minium (lead tetroxide), Bi substitutional on Pb (BiPb) (6-fold site), 1 in 12; HSE06; calculated occupied-unoccupied gap 0.658 eV; total spin moment m$_{s}$ of the cell 1 μB; maximum local spin moment 0.177 μB
Cr$_{2}$P$_{3}$ (space group C2/m, No. 12); r2SCAN; stiffness matrix element C$_{44}$ 82.5 GPa; stiffness matrix element C$_{55}$ 87.6 GPa; stiffness matrix element C$_{66}$ 109 GPa; stiffness matrix element C$_{15}$ 33.9 GPa; stiffness matrix element C$_{25}$ -18.7 GPa; stiffness matrix element C$_{35}$ 6.3 GPa
Ti3Pt2Zn (space group P-3m1); r2SCAN; cell volume per atom 15.7 A^3/atom
YAlBr6 (space group P-1); r2SCAN; cell volume per atom 40.7 A^3/atom
α-silver difluoride; r2SCAN; shear elastic modulus 20.6 GPa; modulus of elasticity 55.1 GPa; Poisson's ratio (μ) 0.34; ρ 5.79 g/cm^3; bulk modulus 54.7 GPa; universal anisotropic index 1.9 [measured: density 5.942 g/cm³ (orthorhombic)]
NaBaCdSb (space group F$\bar{4}$3m, No. 216); LDA (remark: without LO-TO splitting); top zone-centre optical mode 128 cm-1
VSi$_{2}$N$_{4}$ (space group P6$_{3}$/mmc, No. 194), double counting: following, bands: pbesol, kelvin: 600; PBEsol+DMFT at 600 K; relative DMFT spectral weight of the magnetic ions at the poorer gap edge (taken as 0 for no gap or a gap set by a wide band) 0.00 %
Rb$_{2}$EuCl$_{5}$ (space group Pnma, No. 62); r²SCAN+rVV10; formation energy per atom -2.40 eV atom⁻¹
C$_{14}$H$_{20}$O$_{3}$S (space group C2, No. 5); r²SCAN+rVV10; formation energy per atom -0.20 eV atom⁻¹
RuIr (space group P$\bar{6}$m2, No. 187); r2SCAN; stiffness matrix element C$_{11}$ 646 GPa; stiffness matrix element C$_{12}$ 209 GPa; stiffness matrix element C$_{13}$ 211 GPa; stiffness matrix element C$_{33}$ 698 GPa; stiffness matrix element C$_{44}$ 124 GPa
CsGeSbI$_{6}$ (space group P312, No. 149); PET-OMAD-S (machine-learned potential); lowest optical phonon frequency at Γ (imaginary shown as negative) 19.49 cm-1
Hf₂MoTiO₈ (space group C222); HSE06; maximum local spin moment 1.659 μB